First-principles data

Q: What does r²SCAN+rVV10 give for monoclinic C<sub>6</sub>H<sub>6</sub>CuIN<sub>2</sub>O (No. 14)?
A: The effective mass of holes in the b direction is 0.45 m₀ and the hole effective mass along the c axis is 14 m₀.

Q: What does r²SCAN+rVV10 give for monoclinic KLiPbSe<sub>2</sub> (No. 12)?
A: The enthalpy of formation is -1.06 eV atom⁻¹.

Q: What does r2SCAN give for tetragonal Hf<sub>2</sub>Nb<sub>2</sub>Fe<sub>4</sub>Ge<sub>3</sub>Si<sub>4</sub> (No. 139)?
A: The largest local moment is 1.94 Bohr magnetons, the saturation magnetization is 0.00 T, the absolute spin polarisation at the Fermi level is 0.00 % and the energetic preference for ferromagnetism over the lowest-lying alternative ordering is -55 meV per magnetic atom.

Q: What does PBEsol give for monoclinic Ca<sub>3</sub>MgPAsI<sub>2</sub> (No. 6)?
A: The K<sub>0</sub> is 33 GPa.